First-principles data

Q: What does r²SCAN give for Eu3 F4 S2 in I4/mmm, no. 139?
A: The theoretical VBM-to-CBM gap of the insulating spin channel is 3.01 eV.

Q: What does r2SCAN+rVV10 give for KPu$_2$Cl$_6$ (potassium plutonium chloride) in P$\bar{3}$1m, no. 162?
A: The theoretical VBM-to-CBM gap of the insulating spin channel is 6.20 eV.

Q: What does r²SCAN give for As1 Mg1 O6 Pt1 in P$\bar{3}$1c, no. 163?
A: The theoretical VBM-to-CBM gap of the insulating spin channel is 3.12 eV.

Q: What does r2SCAN+rVV10 give for Cs$_3$Be$_2$Cl$_8$ (cesium beryllium chloride) in R$\bar{3}$m, no. 166?
A: The theoretical VBM-to-CBM gap of the insulating spin channel is 6.64 eV.

Task: estimate the r²SCAN result for Ca$_2$MgRuO$_6$ (calcium magnesium ruthenium oxide) in C2/m, no. 12.
Answer: theoretical VBM-to-CBM gap of the insulating spin channel 1.28 eV

Q: What does r2SCAN+U+rVV10 give for Rb3Ag2NiCl8 in P-3m1?
A: The theoretical VBM-to-CBM gap of the insulating spin channel is 2.44 eV.

Q: What does r²SCAN give for AgCu$_7$F$_{12}$ (silver copper fluoride) in Im$\bar{3}$, no. 204?
A: The theoretical VBM-to-CBM gap of the insulating spin channel is 1.23 eV.

Task: estimate the r²SCAN result for Na4Y3MnS8 in R-3m.
Answer: theoretical VBM-to-CBM gap of the insulating spin channel 2.35 eV

Q: What does r2SCAN+U give for PrNiO$_3$ perovskite in Pnma, no. 62 (remark: 4f levels left out)?
A: The theoretical VBM-to-CBM gap of the insulating spin channel is 2.67 eV.